Calculated properties

K₂NaBi intermetallic (P6₃/mmc, #194)
functional: DFT (r2SCAN)
hole mass (harmonic mean over directions): 0.616 m_e

C₄H₅N₃O₂ (P1, #1)
functional: vdW-DF-cx
hole mass (harmonic mean over directions): 1.689 m_e

MnC₂O₆ (R-3, #148), free-standing 2D crystal, 1-layer-thick film
functional: DFT (r2SCAN)
hole mass (harmonic mean over directions): 1.460 m_e
largest spin moment on one atom: 2.699 μB

RbLi₂CuS₂ (rubidium lithium copper sulfide) (I4/mmm, #139)
functional: v2-sregTM
hole mass (harmonic mean over directions): 1.192 m_e

SrPbMgO₂ICl (Cm, #8)
functional: DFT (PBEsol)
hole mass (harmonic mean over directions): 1.006 m_e
shear modulus (Hill average): 16.95 GPa
Young's modulus (Hill average): 42.56 GPa
Poisson's ratio (Hill average): 0.256
longitudinal speed of sound in a polycrystal: 3.106 km/s

RbKAuBi intermetallic (Ama2, #40)
functional: DFT (r2SCAN)
hole mass (harmonic mean over directions): 1.127 m_e

Ti2Sn3S6Se4 (P3m1)
functional: r²SCAN+D3(BJ)
hole mass (harmonic mean over directions): 0.210 m_e

Sr2SbSnAs (P21/m)
functional: DFT (r2SCAN)
hole mass (harmonic mean over directions): 1.818 m_e

Pb₈S₃Se₄Te (R3m, #160)
functional: DFT (r2SCAN)
remark: doubtful
hole mass (harmonic mean over directions): 0.151 m_e

Ba₂MgBi₂ intermetallic (Cmc2₁, #36), uniaxial [010] strain of -2.4%, laterally clamped
functional: DFT (PBEsol)
hole mass (harmonic mean over directions): 0.221 m_e
energy relative to the unstrained cell: 3.660 meV/atom
uniaxial stress, positive in tension: -1.178 GPa

LiGePSe (R3m, #160)
functional: DFT (r2SCAN)
hole mass (harmonic mean over directions): 0.415 m_e

Zn₂In₃AlO₈ (zinc indium aluminum oxide) (R-3m, #166)
functional: DFT (r2SCAN)
remark: doubtful
hole mass (harmonic mean over directions): 1.447 m_e

Hf₃SSe₅ (R3, #146)
functional: rVV10
hole mass (harmonic mean over directions): 0.480 m_e

C5H12Cl2N4OZn (P-1), at 3 GPa
functional: r²SCAN+D3(BJ)
remark: doubtful: two programs disagree under rVV10
hole mass (harmonic mean over directions): 4.619 m_e

Al₄GaAs₅ (aluminum gallium arsenide) (Imm2, #44)
functional: OFR2
hole mass (harmonic mean over directions): 0.231 m_e

Zn₅CdS₅Se (P2, #3)
functional: DFT (r2SCAN)
hole mass (harmonic mean over directions): 0.380 m_e
shear modulus (Hill average): 30.45 GPa
Young's modulus (Hill average): 80.16 GPa
energy of mixing from Zn6S5Se and Cd6S5Se in the C222 structure: 9.851 meV/atom
Poisson's ratio (Hill average): 0.316
longitudinal speed of sound in a polycrystal: 5.029 km/s

NaCaLuH₆ (sodium calcium lutetium hydride) (P-6, #174), (11-20)-plane biaxial strain: +0.8%
functional: hybrid DFT (HSE06)
remark: doubtful
hole mass (harmonic mean over directions): 1.252 m_e

MgLu₂SiO₆ (R-3, #148)
functional: hybrid DFT (HSE06)
remark: doubtful
hole mass (harmonic mean over directions): 0.938 m_e

AsP₅ (Cm, #8), free-standing 2D crystal, 1-layer-thick film
functional: DFT-LDA
hole mass (harmonic mean over directions): 0.229 m_e

CaGeCl₄ (C2/m, #12)
functional: r²SCAN+rVV10
hole mass (harmonic mean over directions): 1.156 m_e

C₄H₈N₁₀O₈ (P-1, #2), 3 GPa
functional: SOGGA
hole mass (harmonic mean over directions): 3.752 m_e

Mg₃Zn₂S₂Te₃ (Imm2, #44)
functional: BEEF-vdW
hole mass (harmonic mean over directions): 0.439 m_e

Ba2SrAl2As4 (C2/m)
functional: HLE17
remark: doubtful
hole mass (harmonic mean over directions): 0.701 m_e

Al₄N₃P (Cm, #8)
functional: r²SCAN+D3(BJ)-ATM
hole mass (harmonic mean over directions): 0.398 m_e